Crystal & Space group & Functional & Minimum distance from Br to its nearest neighbors [Å] & Largest Br–ligand distance in the first coordination shell [Å] \\
\hline
CsKBe2Br6 & Cm & r2SCAN meta-GGA & 2.147 & 2.292 \\